Simulation summary

## PdS6Br2 (space group P-1), uniaxial strain ε = -1% along [001]
r2SCAN+rVV10 results
volume: 23.6 Å³ per atom

## sodium scandium fluoride Na2ScF5 (space group Cmcm)
DFT (r2SCAN) results
electron density of states mass: 16 m_e
effective density of conduction states at 300 K: 1.5e+21 per cm³
distance to the next conduction band: 0.00 eV
hole mass: 8.6 m_e
hole density of states mass: 9.6 m_e
effective density of valence states at 300 K: 7.5e+20 per cm³

## Cs2GeSi (space group P23)
DFT (r2SCAN) results
density: 3.80 g/cm³
energy above competing phases: 5 meV/atom
cohesive energy: 2.72 eV/atom

## V6CN3 (space group R3)
DFT (r2SCAN) results
resistivity times mean free path along worst axis: 16.4 ×10⁻¹⁶ Ω m²

## dittmarite-type KNiPO4·H2O(100) slab, top layer O, then H, from the bulk band edges
hybrid DFT (HSE06) results
surface ionization energy: 7.09 eV

## MgGeTe2 (space group R-3m), Ge on the Te site, under the most favorable growth conditions for the defect
r2SCAN+rVV10 with HSE06 band edges results
remark: further charges may be stable
formation energy with Fermi level in mid gap: 1.48 eV

## Tb2Te4O11 (space group C2/c), 600 K
DFT (r2SCAN) results
cubic forces at classical thermal displacements percent of harmonic: 22
four phonon percent of heat carrying phonons scattering: 16
tunnelling percent of conductivity: 38

## Cu2SnPS4F (space group Cmc21)
r2SCAN+rVV10 results
density: 4.34 g/cm³
energy above competing phases: 56 meV/atom
cohesive energy: 3.85 eV/atom

## chromium iron silicide CrFe11Si4 (space group R-3m)
DFT (r2SCAN) results
largest atomic moment: 2.70 μB
magnetisation: 0.00 T
size of the spin polarisation at Fermi level: 0.00 %

## SrRh2 (space group Fd-3m), (100) surface
DFT (r2SCAN) results
surface energy: 1.34 J/m²

## PdCuGa2 (space group P4/mmm)
DFT (r2SCAN) results
permittivity at 633 nm (ε1): -15
permittivity at 633 nm (ε2): 20

## strontium protactinium titanium oxide Sr3PaTi2O9 (space group P-3m1)
DFT (r2SCAN) results
site moments (Pa): 0.05 μB
site moments (Ti): 0.33 μB

## BiPoCl (space group P3m1)
r2SCAN+rVV10 results
energy above hull: 0.0 meV/atom
cohesive energy: 2.77 eV/atom
density: 7.48 g/cm³
formation energy with spin-orbit coupling: -0.586 eV/atom

## stack with a mixed oxide of barium (75%) and boron (25%) between amorphous SiO2 and amorphous HfO2
DFT (r2SCAN) results
remark: a learned potential made the glass
added thickness: 2.84 Å
energy per cation from its crystalline oxide: -1.31 eV

## strontium lead oxide Sr3PbO4 (space group Pm-3m)
DFT-PBEsol results
calculated band gap: 1.49 eV

## Ta2CrSi6 (space group C222)
DFT (r2SCAN) results
remark: metallic, and in good metals electrons carry most of the heat
bulk over shear modulus: 1.18
longitudinal sound speed: 6.97 km/s
transverse sound speed: 4.39 km/s
mean sound speed: 4.84 km/s
Debye temperature: 602 K
minimum lattice thermal conductivity: 1.5 W/(m K)

## Fm-3m HgF2(111) on Cmcm InVO4(010), fit 2
r2SCAN+rVV10 results
work of separation: 1.38 J/m²
shortest distance across: 2.05 Å
interface dipole: -1.45 eV

## intermetallic Ba2Pd3InGa4 (space group P-4m2)
DFT (r2SCAN) results
volume: 22.3 Å³ per atom

## magnesium cadmium telluride MgCd3Te4 (space group Amm2)
r2SCAN+rVV10 results
field gradient Vzz (Mg): -0.062 ×10²¹ V/m²
field gradient's asymmetry (Mg): 0.40
quadrupole coupling size (Mg): 0.299 MHz
highest NQR line (Mg): 0.087 MHz

## URuS3 (space group Pnma)
DFT (r2SCAN) results
electron density of states mass: 6.5 m_e
effective density of conduction states at 300 K: 4.2e+20 per cm³
distance to the next conduction band of its spin: 0.00 eV
hole mass: 3.5 m_e
hole density of states mass: 3.4 m_e
effective density of valence states at 300 K: 1.6e+20 per cm³

## film of Fm-3m Pt (100) on P42/mnm CrO2 (100), fit 2
r2SCAN+rVV10 results
work of separation: 1.89 J/m²
shortest distance across: 1.98 Å
contact potential: -0.681 eV

## αII-oxovanadium(V) phosphate, N substituting for O, 2c site (0.25, 0.25, 0.75), most favorable growth conditions for this defect
r2SCAN+rVV10 with HSE06 band edges results
formation energy with Fermi level at valence band top (charge +2): 1.79 eV
formation energy with Fermi level at valence band top (charge 0): 4.26 eV
formation energy with Fermi level at valence band top (charge -1): 5.47 eV

## SrAgScTe3 (space group Pnma)
r2SCAN+rVV10 results
electron density of states mass: 1.2 m_e
effective density of conduction states at 300 K: 3.4e+19 per cm³
distance to the next conduction band: 0.00 eV
hole mass: 0.41 m_e
hole density of states mass: 0.53 m_e
effective density of valence states at 300 K: 9.6e+18 per cm³

## intermetallic Ni5AuCu2In4 (space group P3m1)
PBEsol+DMFT results
largest lasting moment of a d shell in the paramagnet: 0.186 μB
largest instantaneous moment of a d shell: 0.985 μB

## intermetallic Sc2RhAu (space group P4/mmm)
DFT (r2SCAN) results
mean Bader charge (Sc): 1.62 e
mean Bader charge (Rh): -1.59 e
mean Bader charge (Au): -1.65 e

## chalcopyrite CuBSe2 (space group I-42d)
r2SCANh results
magnetic moment: 0.00 μB per atom

## magnesium selenide MgSe2 (space group Pnnm), (001) facet, top layer half a layer of MgSe2, then MgSe2, from the bulk band edges
DFT (r2SCAN) results
surface ionization energy: 5.50 eV

## EuYb2SbBr3 (space group P4/mmm)
r2SCAN+rVV10 results
volume: 32.2 Å³ per atom

## silicon ditelluride (SiTe2) (space group I-42d)
DFT (r2SCAN) results
powder d: 59.4 pm/V
largest d with pump and harmonic polarised alike: 81.2 pm/V
Miller ratio: 0.163 pm/V

## Mg2CdTeSe2 (space group Cmc21)
r2SCAN+rVV10 results
field gradient Vzz (Mg): 0.47 ×10²¹ V/m²
field gradient's asymmetry (Mg): 0.04
quadrupole coupling size (Mg): 2.26 MHz
highest NQR line (Mg): 0.678 MHz
field gradient Vzz (Cd): 1.00 ×10²¹ V/m²
field gradient's asymmetry (Cd): 0.91

## thallium manganese palladium chloride Tl3Mn2PdCl9 (space group P-3m1)
r2SCAN+U+rVV10 results
magnetic moment: 0.00 μB per atom

## SnGeO4 (space group I-4)
MACE-MPA-0 (machine-learned potential) results
elastic constant C44: 17.15 GPa
Poisson's ratio (Hill average): 0.249
longitudinal speed of sound in a polycrystal: 3.595 km/s
transverse speed of sound in a polycrystal: 2.078 km/s
elastic Debye temperature: 253.4 K